Computed values

Within r²SCAN+rVV10, monoclinic GeP (space group C2/m) (at 300 K) is found to have a κ-weighted median phonon group velocity for transport along the least conductive direction of 0.85 km/s and a median τ of heat-carrying phonons along the direction of lowest κ of 53 ps.

Na2BO2(OH) (space group Pnma) (at 300 K) was studied in r2SCAN, where its median phonon group velocity (heat-carrying modes, κ_max direction) equals 2.3 km/s.

Sr2ZnCoO2Se2 (space group P3m1) (at 600 K) was studied in r2SCAN, where its median phonon group velocity (heat-carrying modes, κ_max direction) equals 1.6 km/s and its κ-weighted median phonon lifetime for transport along the most conductive direction equals 4.0 ps.

Within r²SCAN+U+rVV10, VF4 (vanadium fluoride) (space group P2_1/c) (at 300 K) is found to have a median phonon group velocity (heat-carrying modes, κ_max direction) of 2.3 km/s and a κ-weighted median phonon lifetime for transport along the most conductive direction of 1.4 ps.

Within r²SCAN+rVV10, intermetallic Sm3Au3Bi4 (space group I-43d) (at 300 K) is found to have a median group velocity of heat-carrying phonons of 1.6 km/s.

BaP15 (barium phosphide) (space group P-1) (at 600 K) was studied in r²SCAN+rVV10, where its median phonon group velocity (heat-carrying modes, κ_max direction) equals 2.6 km/s and its κ-weighted median phonon lifetime for transport along the most conductive direction equals 3.9 ps.

YAu2(SO4)4 (space group C2/m) (at 600 K) was studied in r2SCAN, where its median phonon group velocity (heat-carrying modes, κ_max direction) equals 1.7 km/s and its κ-weighted median phonon lifetime for transport along the most conductive direction equals 1.7 ps.

Within r2SCAN, SrGeIrO6 (space group P-31c) (at 300 K) is found to have a median phonon group velocity (heat-carrying modes, κ_max direction) of 2.2 km/s and a κ-weighted median phonon lifetime for transport along the most conductive direction of 12 ps.

NaAlW2O8 (sodium aluminum tungsten oxide) (space group C2/c) (at 300 K) was studied in r2SCAN, where its median phonon group velocity (heat-carrying modes, κ_max direction) equals 1.8 km/s and its κ-weighted median phonon lifetime for transport along the most conductive direction equals 3.4 ps.

Ba2YInO5 (barium yttrium indium oxide) (space group Cmc2_1) (at 300 K) was studied in r2SCAN, where its κ-weighted median phonon group velocity for transport along the least conductive direction equals 1.7 km/s and its median τ of heat-carrying phonons along the direction of lowest κ equals 8.7 ps.